At the DFT-r2SCAN level, Rh2As (space group Pnma) shows an energy above hull of 109 meV/atom, a cohesive energy of 5.00 eV/atom, a states at Fermi level of 0.67 per eV per atom, an unenhanced Sommerfeld coefficient of 4.74 mJ/(mol K²) and a density of 10.83 g/cm³.
At the DFT-r2SCAN level, Zr2TiNiPd3As4 (space group Pm) shows an energy above hull of 26 meV/atom, a cohesive energy of 4.89 eV/atom, a states at Fermi level of 0.16 per eV per atom, an unenhanced Sommerfeld coefficient of 4.2 mJ/(mol K²) and a density of 7.92 g/cm³.
According to DFT-r2SCAN, Rb2NaCdF6 (space group Fm-3m) has an energy above hull of 2 meV/atom, a cohesive energy of 3.45 eV/atom, a states at Fermi level of 0.61 per eV per atom, an unenhanced Sommerfeld coefficient of 14.3 mJ/(mol K²) and a density of 4.24 g/cm³.
According to DFT-r2SCAN, Sc2CuAl3 (space group Pmm2) has an energy above hull of 51 meV/atom, a cohesive energy of 4.25 eV/atom, a states at Fermi level of 0.59 per eV per atom, an unenhanced Sommerfeld coefficient of 8.40 mJ/(mol K²) and a density of 3.68 g/cm³.
At the DFT-r2SCAN level, Mg2ScS3 (space group P-3m1) shows an energy above hull of 62 meV/atom, a cohesive energy of 4.48 eV/atom, a states at Fermi level of 0.26 per eV per atom, an unenhanced Sommerfeld coefficient of 3.60 mJ/(mol K²) and a density of 2.97 g/cm³.
According to DFT-r2SCAN, Sc3HfNi4 (space group I4/mmm) has an energy above hull of 19 meV/atom, a cohesive energy of 5.09 eV/atom, a states at Fermi level of 0.70 per eV per atom, an unenhanced Sommerfeld coefficient of 13.12 mJ/(mol K²), a density of 7.26 g/cm³ and a formation energy with spin-orbit coupling of -0.458 eV/atom.
At the DFT-r2SCAN level, YbFe4Ge2 (space group P4_2/mnm) shows an energy above hull of 75 meV/atom, a cohesive energy of 4.27 eV/atom, a states at Fermi level of 0.70 per eV per atom, an unenhanced Sommerfeld coefficient of 11.55 mJ/(mol K²), a density of 8.48 g/cm³ and a formation energy with spin-orbit coupling of -0.218 eV/atom.
According to DFT-r2SCAN, ScNiIr (space group Imma) has an energy above hull of 20 meV/atom, a cohesive energy of 6.00 eV/atom, a states at Fermi level of 0.88 per eV per atom, an unenhanced Sommerfeld coefficient of 6.24 mJ/(mol K²), a density of 10.98 g/cm³ and a formation energy with spin-orbit coupling of -0.734 eV/atom.
According to DFT-r2SCAN, Pd6GaAl2 (space group P4_2/mnm) has an energy above hull of 48 meV/atom, a cohesive energy of 4.57 eV/atom, a states at Fermi level of 0.33 per eV per atom, an unenhanced Sommerfeld coefficient of 6.93 mJ/(mol K²) and a density of 9.75 g/cm³.
Measurements on Ca4In2N (tetragonal) find a density of 3.82 g/cm³ (X-ray density from lattice parameters). At the DFT-r2SCAN level, Ca4In2N (space group I4_1/amd) shows an energy above hull of 0.0 meV/atom, a cohesive energy of 3.36 eV/atom, a states at Fermi level of 0.28 per eV per atom, an unenhanced Sommerfeld coefficient of 4.62 mJ/(mol K²) and a density of 3.86 g/cm³.
At the r²SCAN+rVV10 level, Am2OI3 (space group C2/m) shows an energy above hull of 86 meV/atom, a cohesive energy of 4.10 eV/atom, a states at Fermi level of 0.71 per eV per atom, an unenhanced Sommerfeld coefficient of 10.08 mJ/(mol K²), a density of 7.61 g/cm³ and a formation energy with spin-orbit coupling of -2.014 eV/atom.
According to DFT-r2SCAN, SrCaZn2Sn2 (space group P-3m1) has an energy above hull of 10 meV/atom, a cohesive energy of 2.82 eV/atom, a states at Fermi level of 0.10 per eV per atom, an unenhanced Sommerfeld coefficient of 1.44 mJ/(mol K²), a density of 5.17 g/cm³ and a formation energy with spin-orbit coupling of -0.596 eV/atom.
At the DFT-r2SCAN level, La3CoIn3Sn2 (space group P-62m) shows an energy above hull of 51 meV/atom, a cohesive energy of 4.01 eV/atom, a states at Fermi level of 0.33 per eV per atom, an unenhanced Sommerfeld coefficient of 6.93 mJ/(mol K²), a density of 7.30 g/cm³ and a formation energy with spin-orbit coupling of -0.653 eV/atom.
At the DFT-r2SCAN level, Sc4Nb2In3N3 (space group C2/c) shows an energy above hull of 47 meV/atom, a cohesive energy of 5.40 eV/atom, a states at Fermi level of 0.24 per eV per atom, an unenhanced Sommerfeld coefficient of 6.7 mJ/(mol K²) and a density of 6.33 g/cm³.
At the DFT-r2SCAN level, HfMn2Ga4 (space group I4/mmm) shows an energy above hull of 55 meV/atom, a cohesive energy of 3.75 eV/atom, a states at Fermi level of 0.37 per eV per atom, an unenhanced Sommerfeld coefficient of 6.02 mJ/(mol K²), a density of 8.79 g/cm³ and a formation energy with spin-orbit coupling of -0.294 eV/atom.
At the DFT-r2SCAN level, CaYAu2 (space group Amm2) shows an energy above hull of 23 meV/atom, a cohesive energy of 4.14 eV/atom, a states at Fermi level of 0.51 per eV per atom, an unenhanced Sommerfeld coefficient of 4.84 mJ/(mol K²), a density of 8.95 g/cm³ and a formation energy with spin-orbit coupling of -0.909 eV/atom.